1. CeTeF in P4/nmm: DFT (PBEsol) volume of the unit cell (6 atoms) 130.4 Å³